Simulation summary

Compound & Symmetry & Theory & Remark & Result \\
\hline
FeCr$_3$ & P6$_3$/mmc & PBEsol & - & cell volume V (8 atoms) 87.99 Å³; volume per atom 11.00 Å³ \\
Pt2TiPdSiGe & P4mm & PET-OMat-S (machine-learned potential) & - & cell volume V (6 atoms) 95.88 Å³; volume per atom 15.98 Å³ \\
BiSb$_3$SeTe$_5$ & Pm & r2SCAN+D4+SOC & - & cell volume V 326.5 Å³; number of formula units Z 1 \\
KPdSn & C2/m & r²SCAN & - & cell volume V (Z = 4) 355.7 Å³; volume per atom 29.64 Å³ \\
Sn$_4$GeSiO$_8$ & P3m1 & MACE-MPA-0 (machine-learned potential) & - & cell volume V 234.4 Å³; number of formula units Z 1 \\
Al$_2$Li$_3$La & P6/mmm & HSE06 & - & cell volume V (6 atoms) 126.5 Å³ \\
KYTe$_2$O$_6$ & Pnma & vdW-DF-cx & - & cell volume V (40 atoms) 682.0 Å³; volume per atom 17.05 Å³ \\
Ni$_2$Sc$_6$Si & P$\bar{6}$2m & r²SCAN & - & cell volume V (9 atoms) 174.3 Å³; volume per atom 19.37 Å³ \\
C$_4$H$_8$CdF$_4$MoN$_2$O$_4$ & P3$_2$21 & r2SCAN+rVV10 & - & cell volume V (Z = 3) 748.1 Å³ \\
Ga$_4$In$_2$P$_3$Sb$_3$ & P3m1 & r²SCAN & - & cell volume V 315.7 Å³; number of atoms in the cell 12 \\
Cs7CrAs4 & Pmn21 & PBE & - & cell volume V (24 atoms) 1270 Å³; volume per atom 52.92 Å³ \\
AlZnCuPd & P4mm & PBEsol & - & cell volume V (Z = 1) 53.03 Å³; volume per atom 13.26 Å³ \\
strontium stannate & Cmcm & MACE-MPA-0 (machine-learned potential) & - & cell volume V (20 atoms) 275.0 Å³ \\
Sn$_2$GeSi & Pmm2 & r²SCAN & - & cell volume V (4 atoms) 111.4 Å³ \\
AlPdLi$_2$ & F$\bar{4}$3m & r²SCAN & - & cell volume V 224.7 Å³; number of atoms in the cell 16 \\
Cd$_2$SeS & P4/mmm & vdW-DF & - & cell volume V 95.20 Å³; number of formula units Z 1 \\
chalcopyrite copper aluminum diselenide & I$\bar{4}$2d & HSEsol & - & cell volume V 340.2 Å³; number of atoms in the cell 16 \\
antimony trisulfide & R$\bar{3}$c & r2SCANh & doubtful: it relaxed to a cell whose proportions differ from the given one's by over 8% & cell volume V (hexagonal axes) 851.7 Å³; number of formula units Z 6; volume per atom 28.39 Å³ \\
NbSr$_2$O$_4$ & I4/mmm & PBEsol & - & cell volume V (14 atoms) 200.6 Å³ \\
In$_2$TeS & Pmn2$_1$ & r²SCAN & doubtful: it relaxed to a cell whose proportions differ from the given one's by over 8% & cell volume V 240.3 Å³; number of formula units Z 2 \\
GdTa2Ge2 & P4/mmm & r²SCAN & - & cell volume V 97.90 Å³; number of formula units Z 1; volume per atom 19.58 Å³ \\
RuIn$_2$O$_6$ & Pbcn & r²SCAN & - & cell volume V 432.0 Å³; number of formula units Z 4 \\
Ni3Sn-type InTi$_3$ & - & r²SCAN & - & cell volume V (Z = 2) 144.1 Å³ \\
osmium monosilicide & Pm$\bar{3}$m & r²SCAN & - & cell volume V 25.30 Å³; number of formula units Z 1 \\